Calculated properties

| Formula | Space group | Functional | Valence spin splitting [meV] | Valence spin splitting coefficient α [eV Å] | Conduction spin splitting [meV] | Conduction spin splitting coefficient α [eV Å] |
|---|---|---|---|---|---|---|
| Li2AgPaSe4 | P2/m, no. 10 | r²SCAN+SOC | 0.00 | 0.00 | 0.00 | 0.00 |